DFT results

| Crystal | Space group | Case | Functional | Remark | Result |
|---|---|---|---|---|---|
| magnesium cadmium oxide Mg<sub>2</sub>CdO<sub>3</sub> | P-6m2 | with the lattice vectors of Mg<sub>2</sub>ZnO<sub>3</sub> | M11 | - | theoretical minimum direct energy gap 8.505 eV |
| Bi<sub>2</sub>O<sub>13</sub>P<sub>4</sub> | C2/c | N<sub>O</sub>, reduced coordinates (0, 0.27, 0.25), position 4e | r2SCAN with HSE06 band edges | - | (+/0) donor level above the valence band 0.80 eV; donor ionization energy (+/0) 5.54 eV; acceptor ionization energy (0/−) 1.95 eV; (0/−) acceptor level below the conduction band 4.38 eV |
| F<sub>11</sub>OV<sub>3</sub> | P-1 | - | r2SCAN+U+rVV10 | - | hole effective mass at 6° from the b axis 3.2 m_e; hole eff. mass (6° from bc-plane normal) 28 m_e |
| AsInS<sub>3</sub> | Pnma | S<sub>i</sub> | r2SCAN+rVV10 with HSE06 band edges | further charges may be stable | (4+/2+) transition level above the valence band 0.44 eV; (4+/2+) transition level below the conduction band 1.22 eV; (2+/0) transition level above the valence band 0.86 eV; (2+/0) transition level below the conduction band 0.80 eV |